Calculated properties

Measurements on unstrained Ga0.5Al0.5As (alloy, F-43m) find a thermal conductivity of 11 W/(m K) (alloy). Within PBEsol, ordered Ga0.5Al0.5As [#156] (under biaxial strain of +1.5% in the (0001) plane) (remark: doubtful: two programs disagree under PBEsol) is found to have a lattice thermal conductivity κ_L along c at room temperature of 28.78 W m-1 K-1.